formula; symmetry; case; functional; remark; defect formation energy of the +1 charge state for EF at the valence band edge [eV]; defect formation energy of the 0 charge state for EF at the valence band edge [eV]; defect formation energy of the -1 charge state for EF at the valence band edge [eV]
Cu6TaNbSe8; F-43m; magnesium-on-copper substitution (Mg_Cu), optimal growth conditions for forming the defect; r2SCAN with HSE06 band edges; further charges may be stable; 0.33; 1.75; 4.67